Simulation summary

Task: estimate the r²SCAN+rVV10 result for KSb3Zn4 (No. 123).
Answer: mass density 5.38 g/cm^3, decomposition energy ΔEd (compound minus competing phases) 26 meV atom⁻¹, cohesive energy 2.19 eV atom⁻¹ and DOS at EF 0.12 per eV per atom